Crystal, Space group, Method, Partial DOS of Ti 3d states at E_F per eV and Ti atom, Partial DOS of V 3d states at E_F per eV and V atom, Partial DOS of Al 3p states at E_F per eV and Al atom, Partial DOS of C 2p states at E_F per eV and C atom
Ti₄V₂Al₃C₃, "C2/c, #15", r2SCAN, 0.65, 1.02, 0.11, 0.032